Computed values

Crystal; Symmetry; Case; Theory; Result
Cs2AgF4; Cmce; -; r2SCAN and HSE06; highest polar longitudinal frequency 440 cm-1
Pd4Cu2Au5; C2/m; -; DFT (r2SCAN); "plasma frequency 5.68 eV; rms Fermi velocity 6.91 ×10⁵ m/s; resistivity times mean free path 11.4 ×10⁻¹⁶ Ω m²; lowest plasma frequency 5.23 eV; highest plasma frequency 6.40 eV; resistivity times mean free path along best axis 8.37 ×10⁻¹⁶ Ω m²"
CrB-type calcium monosilicide; -; -; DFT (r2SCAN); mean linear thermal expansion (1000 K) 14.1 ppm/K
BiInSe2; R3m, rhombohedral; [1-100] axis strained uniaxially by +1.5%; rSCAN; hole mass (harmonic mean over directions) 0.234 m_e
Li8Mg3Zn3S10; Pmm2; (010) surface; DFT (r2SCAN); surface energy 0.61 J/m²
Fe7Ni3; C2/m; (201) surface; DFT (r2SCAN); surface energy 2.37 J/m²
SnBrCl; Pnma, orthorhombic; -; r2SCAN+rVV10; "electrons per atom (filled shells, Sn 5s) 1.9; band centre from the valence band top (filled shells, Sn 5s) -4.60 eV; electrons per atom (filled shells, Sn 5p) 1.4; electrons per atom (filled shells, Br 4p) 5.3; band centre from the valence band top (filled shells, Br 4p) -1.88 eV; electrons per atom (filled shells, Cl 3p) 5.4"
Pt9Mn2Hf; P4/mmm, tetragonal; -; DFT (r2SCAN); site moments (Mn) 4.11 μB